Compound, Space group, Method, Mean Sc Bader volume [Å^3], Mean Cu Bader volume [Å^3], Mean Sn Bader volume [Å^3], Mean Si Bader volume [Å^3]
Sc3Cu4Sn2Si2, Immm, DFT-r2SCAN, 11.6, 14.4, 27.8, 18.4